First-principles data

## Mg1 Te4 Zn3 (I-42m)
r2SCAN+rVV10 and r2SCAN results
frequency of the most intense IR-active phonon: 260 1/cm
absolute infrared intensity of the most intense band: 368 km/mol
total infrared intensity: 1357 km/mol
largest ω_LO among the polar modes: 277 1/cm